YBiPdSe3 [Cmcm] by HSE06 → theoretical Eg^dir 0.96 eV, theoretical band gap with SOC 0.00 eV
K(IF5)2(HF2) [I4/mcm], neutral H-site vacancy (VH), under hydrogen-rich conditions by r2SCAN → E_f (unrelaxed) 3.99 eV, change in net magnetic moment 1 Bohr magnetons